First-principles data

r2SCAN meta-GGA predicts that Ca5Cu3 in P4/mmm has a volume of the conventional unit cell of 214.4 Å³ and a number of atoms in the cell of 8.
r2SCAN+D3(BJ) predicts that γ-H<sub>4</sub>NI has a unit-cell volume (Z = 2) of 158.5 Å³.
DFT (PBE) gives monoclinic MgCd<sub>2</sub>O<sub>3</sub> in Cm a volume of the unit cell of 366.7 Å³ and a number of atoms in the cell of 24.
DFT (PBEsol) predicts that rhombohedral NaBiTe<sub>2</sub> in R-3m (remark: doubtful: it relaxed to a cell whose proportions differ from the given one's by over 8%) has a unit cell volume (hexagonal axes) of 384.5 Å³ and a number of atoms in the cell of 12.
r2SCANh gives Mg5ZnS2Se2Te2 in P1 a unit cell volume (Z = 1) of 316.2 Å³.
DFT (PBE) gives LiBr in F-43m a unit cell volume (Z = 4) of 204.8 Å³.
PET-OMat-S (machine-learned potential) gives tetragonal indium bismuthide in P4/nmm a volume of the conventional unit cell of 125.7 Å³ and a number of formula units Z of 2.
DFT (PBEsol) predicts that cubic NbTaCo<sub>4</sub> in F-43m has a conventional cell volume of 292.2 Å³ and a number of formula units Z of 4.
BEEF-vdW predicts that trigonal Ir<sub>2</sub>In<sub>3</sub> in P-3m1 has a unit cell volume of 101.7 Å³ and a number of atoms in the cell of 5.
DFT-LDA predicts that trigonal tellurium in P3<sub>1</sub>21 has a unit cell volume of 93.14 Å³, a number of atoms in the cell of 3 and a volume per atom of 31.05 Å³.
WC gives orthorhombic Ni<sub>4</sub>SnSi<sub>3</sub> in Pmm2 a unit-cell volume of 101.8 Å³ and a number of atoms in the cell of 8.
HSE06 hybrid DFT gives orthorhombic Mg<sub>2</sub>PAs<sub>3</sub> in Cmc2<sub>1</sub> a conventional cell volume of 582.2 Å³ and a number of formula units Z of 4.
r2SCAN meta-GGA predicts that Hf2NbCN2 in I4mm has a volume of the unit cell (12 atoms) of 139.1 Å³.
WC gives monoclinic Ba<sub>3</sub>Mg<sub>2</sub>CdO<sub>6</sub> in C2 a cell volume V (24 atoms) of 425.0 Å³.
r2SCAN meta-GGA gives triclinic MgZn<sub>4</sub>Cd<sub>3</sub>S<sub>2</sub>Se<sub>2</sub>Te<sub>4</sub> in P1 a unit cell volume of 437.6 Å³, a number of formula units Z of 1 and a volume per atom of 27.35 Å³.
DFT (PBEsol) gives orthorhombic Sr<sub>4</sub>AuCd<sub>3</sub> in Pmm2 (remark: doubtful: it relaxed to a cell whose proportions differ from the given one's by over 8%) a volume of the unit cell (Z = 1) of 259.3 Å³ and a volume per atom of 32.41 Å³.
DFT-LDA predicts that monoclinic Cu<sub>2</sub>CdSnS<sub>2</sub>Se<sub>2</sub> in C2 has a unit cell volume (16 atoms) of 347.5 Å³.
DFT (PBEsol) gives defect chalcopyrite cadmium gallium telluride a volume of the conventional unit cell (14 atoms) of 438.0 Å³.
SevenNet-l3i5+D3(BJ) (machine-learned potential) predicts that tetragonal LiZnNO<sub>4</sub> in I-4 has a unit cell volume of 150.0 Å³, a number of atoms in the cell of 14 and a volume per atom of 10.71 Å³.
HSE06 hybrid DFT predicts that orthorhombic GaAlN<sub>2</sub> in Pmc2<sub>1</sub> has a conventional cell volume of 86.96 Å³ and a number of formula units Z of 2.
PET-MAD-S 1.6 (machine-learned potential) predicts that trigonal TiTa in P3m1 has a conventional cell volume (6 atoms) of 107.7 Å³.
r2SCAN meta-GGA gives orthorhombic CaYAg<sub>2</sub>Ga<sub>4</sub> in Amm2 a cell volume V (16 atoms) of 313.6 Å³.
DFT (PBE) gives tetragonal La<sub>2</sub>MoFePb<sub>2</sub> in P-4m2 a cell volume of 159.6 Å³ and a number of atoms in the cell of 6.
DFT-LDA predicts that orthorhombic hydrogen in Cmmm has a unit cell volume of 34.30 Å³ and a number of atoms in the cell of 4.
DFT (PBEsol) gives tetragonal Ni2RuFeY4 in I4/mmm a unit cell volume (Z = 2) of 294.8 Å³.
r2SCAN+rVV10 gives monoclinic Ga<sub>15</sub>P<sub>5</sub>Se<sub>11</sub> in Cm a unit cell volume (Z = 2) of 1427 Å³.
r2SCAN meta-GGA predicts that orthorhombic Y<sub>5</sub>TiZn<sub>6</sub> in Immm has a cell volume V (Z = 2) of 507.8 Å³.
r2SCAN meta-GGA gives monoclinic Mn<sub>3</sub>FeSn<sub>2</sub>F<sub>12</sub> in C2 a unit cell volume (Z = 2) of 536.4 Å³ and a volume per atom of 14.90 Å³.
DFT-LDA gives B1 zirconium nitride a volume of the unit cell (Z = 4) of 92.93 Å³ and a volume per atom of 11.62 Å³.
r2SCAN+rVV10 gives rhombohedral Ra<sub>4</sub>CaS<sub>5</sub> in R-3m a volume of the unit cell (hexagonal axes, 30 atoms) of 987.0 Å³ and a volume per atom of 32.90 Å³.
HSE06 hybrid DFT gives orthorhombic Ca<sub>2</sub>BiSb<sub>2</sub> in Immm a unit cell volume of 304.1 Å³ and a number of atoms in the cell of 10.
r2SCAN meta-GGA predicts that triclinic SrTaCu<sub>2</sub>As<sub>3</sub> in P1 has a volume of the conventional unit cell of 315.1 Å³ and a number of atoms in the cell of 14.